According to r2SCAN meta-GGA, tetragonal ThSbAs (I4/mmm, tetragonal) has a conventional cell volume (12 atoms) of 322.4 Å³.
At the r2SCAN meta-GGA level, monoclinic CdZnHg2SeTe3 (Cm, monoclinic) shows a unit cell volume of 511.9 Å³ and a number of atoms in the cell of 16.
At the r2SCAN+rVV10 level, triclinic Sr2Sn(Se4)(OH)6·6H2O (P-1, triclinic) shows a volume of the conventional unit cell of 408.9 Å³ and a number of atoms in the cell of 37.
According to MS-PBEl, Nb4Au3 (P6/mmm) has a volume of the unit cell (Z = 1) of 122.8 Å³.
At the r2SCAN meta-GGA level, tetragonal Fe2Rh3Pd (P4/mmm, tetragonal) shows a cell volume of 83.52 Å³ and a number of formula units Z of 1.
At the r2SCAN+U level, tetragonal PbCo2V2O8 (I4_1cd, tetragonal) shows a cell volume (104 atoms) of 1298 Å³.
At the r2SCAN meta-GGA level, B2 ScRu (Pm-3m) shows a unit cell volume (Z = 1) of 32.56 Å³ and a volume per atom of 16.28 Å³.
According to r2SCAN+rVV10, rhombohedral Li3Ag2SnBr8 (R3m, rhombohedral) has a cell volume (hexagonal axes) of 1118 Å³ and a number of atoms in the cell of 42.
At the DFT (PBEsol) level, rock-salt CsH shows a cell volume of 243.8 Å³ and a number of atoms in the cell of 8.
At the DFT-LDA level, Ag3Sb (Pmm2) shows a cell volume of 74.32 Å³ and a number of atoms in the cell of 4.
At the r2SCAN meta-GGA level, cubic Li3MnAu4Sn4 (P-43m, cubic) shows a volume of the unit cell (12 atoms) of 253.8 Å³.
According to DFT (PBE), tetragonal La3Cr2N6 (I4/mmm, tetragonal) has a unit cell volume (Z = 2) of 297.0 Å³.
According to r2SCAN+U, cubic Cs2LiPuCl6 (Fm-3m, cubic) has a unit cell volume (40 atoms) of 1201 Å³ and a volume per atom of 30.03 Å³.
According to SCAN, hexagonal BaAsSi (P-6m2, hexagonal) has a unit cell volume of 83.22 Å³ and a number of atoms in the cell of 3.
At the DFT (PBEsol) level, HfZr2Ag (P4/mmm) shows a unit cell volume (Z = 1) of 82.49 Å³.
According to PET-MAD-S 1.6 (machine-learned potential), AlBNSb (R3m) has a unit cell volume (hexagonal axes) of 361.9 Å³, a number of formula units Z of 6 and a volume per atom of 15.08 Å³.